hydroxymagnesium bromide (P3m1, No. 156); r²SCAN; cell volume V (4 atoms): 57.20 Å³; volume per atom: 14.30 Å³
RuRh₃As₁₂ (R-3, No. 148); r²SCAN; cell volume V (hexagonal axes, 48 atoms): 920.2 Å³
Mg₃Cu₂Si (P-3m1, No. 164); r²SCAN; cell volume V (6 atoms): 96.00 Å³
NbIrSb (F-43m, No. 216); r²SCAN; cell volume V (12 atoms): 241.4 Å³; volume per atom: 20.12 Å³
WMo2S2Te4 (P3m1); PET-OMAD-S+D3(BJ) (machine-learned potential); cell volume V: 190.9 Å³; number of formula units Z: 1
SrPtSn (Pnma, No. 62); r²SCAN; cell volume V (Z = 4): 292.7 Å³
LaRhSiO (P4/nmm, No. 129); r²SCAN; cell volume V (8 atoms): 145.0 Å³
CoAg (P4/mmm, No. 123); MACE-MPA-0 (machine-learned potential); cell volume V (2 atoms): 29.14 Å³
Rb4Sn9 (I4mm); r²SCAN; cell volume V (26 atoms): 1093 Å³
Hg₆S₂TeSe₃ (P1, No. 1); GGA-PBEsol; cell volume V (12 atoms): 341.8 Å³
LiOs (P4/nmm, No. 129); GGA-PBE; cell volume V: 58.20 Å³; number of formula units Z: 2; volume per atom: 14.55 Å³
ZrNbSi₄C₆ (Pmm2, No. 25); MACE-MPA-0 (machine-learned potential); cell volume V: 143.5 Å³; number of atoms in the cell: 12
Ni₃Sn (Pmmn, No. 59); r²SCAN; cell volume V (8 atoms): 100.2 Å³
Hf₃ZnO (Cmcm, No. 63); r²SCAN; cell volume V: 323.4 Å³; number of formula units Z: 4
Pd₃NiTe₄ (R3m, No. 160); DFT-LDA; cell volume V (hexagonal axes, Z = 3): 506.8 Å³; volume per atom: 21.12 Å³
K₂ThPbSeS₃ (Pm, No. 6); SevenNet-0 (machine-learned potential); cell volume V (8 atoms): 240.4 Å³; volume per atom: 30.06 Å³
normal spinel magnesium gallate; r²SCAN; cell volume V: 580.2 Å³; number of formula units Z: 8; volume per atom: 10.36 Å³
Ti₄InGa₅ (P4/m, No. 83); r²SCAN; cell volume V (10 atoms): 161.9 Å³
Sc₂Ti₃N₄ (P-3m1, No. 164); DFT-LDA; cell volume V (Z = 1): 96.34 Å³; volume per atom: 10.70 Å³
Sc₄PdZn₃ (P4/mmm, No. 123); r²SCAN; cell volume V (8 atoms): 146.6 Å³; volume per atom: 18.32 Å³
Hf₅Mn₄Cu (P4/mmm, No. 123); HSE (remark: doubtful: the run may have ended in a false, metastable or unconverged electronic or spin state); cell volume V (10 atoms): 176.1 Å³
schafarzikite (FeSb₂O₄); r²SCAN; cell volume V (Z = 4): 441.0 Å³
Sr₂ZrVO₆ (P4/mmm, No. 123); GGA-PBE; cell volume V (10 atoms): 130.4 Å³
CaCu₃O₄ (Cmmm, No. 65); GGA-PBEsol (remark: doubtful); cell volume V (16 atoms): 190.0 Å³